Q: What does Stillinger-Weber (force field) give for Cd5S2SeTe2 (Cm)?
A: The conventional cell volume is 576.0 Å³, the number of atoms in the cell is 20 and the volume per atom is 28.80 Å³.

Q: What does PBEsol give for Hf3TaTi4Si8 (Pm)?
A: The unit cell volume (Z = 1) is 246.1 Å³.